r2SCAN with HSE06 band edges gives a magnesium-on-lithium substitution (MgLi) in Li2GeF6 [P4_2/mnm, tetragonal] (under the most favorable growth conditions for the defect) (remark: further charges may be stable) a formation energy at the VBM for charge state +1 of -4.80 eV.
r2SCAN meta-GGA predicts that InPS4 [I-4, tetragonal] (temp. 300 K) has a force from third-order IFCs as % of that from second-order IFCs at classical thermal displacements of 16, a 100 × τ_4ph⁻¹/τ_total⁻¹ for heat-carrying modes of 16 and a coherence contribution to lattice thermal conductivity in percent of 1.
HSE12 gives the (100) surface of HgZn2Te3 [I-4m2] (4.4 Å film) a valence band maximum below the vacuum level of 5.77 eV.
r2SCAN's bands fitted to HSE06's (with spin-orbit coupling) predicts that ZrSe2 [P-3m1, trigonal] (temperature: 600, bands: hse06, carriers: electrons, doping: 19) has an energy gap Eg of the band structure used, at the HSE06+SOC level of 0.42 eV.
HSE06 + SOC gives conduction electrons in Li2MgSi [P-43m, cubic] a thermoelectric power at 600 K and a carrier density of 1e+18 cm⁻³ of -76 μV K⁻¹, a thermoelectric power at 600 K and a carrier density of 1e+19 cm⁻³ of -368 μV K⁻¹, a thermoelectric power at 600 K and a carrier density of 1e+20 cm⁻³ of -197 μV K⁻¹ and a thermoelectric power at 600 K and a carrier density of 1e+21 cm⁻³ of -61 μV K⁻¹.
r2SCAN meta-GGA predicts that CaY2Ag3 [P-3m1] has an EFG tensor eigenvalue Vzz for Ca of -0.07 ×10²¹ V/m², an asymmetry parameter of the electric field gradient at Ca of 0.00, a magnitude of the Ca quadrupole coupling constant of 0.071 MHz and a position of the highest-frequency peak in the calcium NQR spectrum of 0.015 MHz.
r2SCAN+rVV10 predicts that Rb4H2S [I4_1/amd, tetragonal] has an effective mass of holes in the a–b plane of 20 m_e and a mh* along c of 16 m_e.
r2SCAN meta-GGA gives Ba2Zn(PO4)2 [P21/c] an atomic volume of 14.7 Å^3/atom.
r2SCAN meta-GGA gives Ba3SrPo4 [Pm-3m, cubic] an atomic volume of 45.2 Å^3/atom.
HISS+SOC predicts that VWB4 [Pmmm] (+2% uniaxial strain along [100], other dimensions held) has a N(E) within ~0.2 eV of EF of 0.283 states/eV per atom, an energy relative to the unstrained structure of 6.978 meV per atom and a uniaxial stress (tension positive) of 13.45 GPa.
r2SCAN meta-GGA predicts that La2Ir3CuAs4 [P-4m2, tetragonal] has a ρλ product along the least favorable axis of 43.7 ×10⁻¹⁶ Ω m².
r2SCAN meta-GGA predicts that X2-Sc2SiO5 [C2/c, monoclinic] (temp. 600 K) has a grain-interior phonon thermal conductivity parallel to a at 100 nm grain size of 2.5 W/mK, an intragranular κ_lat along the b axis (grain size 100 nm) of 2.1 W/mK and an intragrain lattice thermal conductivity along c for a grain size of 100 nm of 2.2 W/mK.
HSE06 hybrid DFT predicts that conduction electrons in Tm2O2(CN2) [P-3m1, trigonal] has a thermoelectric power at 900 K and a carrier density of 1e+18 cm⁻³ of -598 μV K⁻¹, a thermoelectric power at 900 K and a carrier density of 1e+19 cm⁻³ of -401 μV K⁻¹, a thermoelectric power at 900 K and a carrier density of 1e+20 cm⁻³ of -212 μV K⁻¹ and a thermoelectric power at 900 K and a carrier density of 1e+21 cm⁻³ of -75 μV K⁻¹.
r2SCAN meta-GGA predicts that YScNi2Al [Imm2, orthorhombic] has a shear modulus of 39.5 GPa, a Young modulus of 105 GPa, a Poisson ratio of 0.33, a mass density of 5.32 g/cm³, a bulk modulus −V(∂P/∂V) of 105 GPa and a universal anisotropy of 0.85.
r2SCAN meta-GGA predicts that alpha-MnSe [Fm-3m, cubic] has an average Mn vibrational frequency ωav of 123 cm⁻¹ and an average Se vibrational frequency ωav of 129 cm⁻¹.
r2SCAN meta-GGA gives Zr5Al [Cm, monoclinic] a reflectivity at 450 nm of 56 %, a reflectivity at 550 nm of 57 %, a reflectivity at 633 nm of 59 % and a reflectivity at 650 nm of 59 %.
r2SCAN with HSE06 band edges gives a nitrogen-on-tellurium substitution (NTe) in IrSbTe [P2_13, cubic] (remark: further charges may be stable) a zero-phonon energy for electron capture at a centre of charge 0 of 0.67 eV, a Franck-Condon shift dFC for capture of an electron by a center of charge 0 of 0.52 eV, a mean phonon energy of the q → q − 1 electron-capture transition with q = 0 of 23 meV, a lower-bound Huang-Rhys factor for capture of an electron by the defect with charge 0 of 22.2 and a classical CC-diagram barrier to nonradiative electron trapping by a defect of charge 0 of 0.01 eV.
r2SCAN+rVV10 predicts that F-43m GaAs(110) on I41/amd HfSiO4(101) has an ideal work of separation (W_sep) of 0.53 J/m^2, a minimum interfacial distance of 1.98 angstrom and an interface dipole potential step ΔV of 0.44 eV.
r2SCAN meta-GGA gives Y2CuSi [P2_1/m, monoclinic] a shear modulus of 45.9 GPa, a Young modulus of 116 GPa, a Poisson ratio of 0.26, a mass density of 5.08 g/cm³, a bulk modulus −V(∂P/∂V) of 78.9 GPa and a universal anisotropy of 0.40.
rVV10 gives TeO2 [Pmc21] an E_form of -1.08 eV/atom. Experimentally, TeO2 (P41212) has a formation enthalpy of -77.69 kcal/mol (298 K).
r2SCAN meta-GGA predicts that GaTi2V2Se8 [Imm2, orthorhombic] has an energy offset ΔE to the next same-spin valence band of 0.17 eV.
BEEF-vdW predicts that ZrSeTe [C2/m, monoclinic] (+1.6% axial strain in the [100] direction) has a N(E) within ~0.2 eV of EF of 0.145 states/eV per atom.
r2SCAN meta-GGA gives AgIn2 [I4_1/amd, tetragonal] an orbital-resolved DOS at EF for Ag 4d (eV⁻¹ per Ag atom) of 0.052, an orbital-resolved DOS at EF for In 5s (eV⁻¹ per In atom) of 0.11 and an orbital-resolved DOS at EF for In 5p (eV⁻¹ per In atom) of 0.36.
r2SCAN+rVV10 gives germanium selenide (100) (Pnma) with a CuPN2(100) (I-42d) overlayer a minimum interfacial distance of 1.86 angstrom.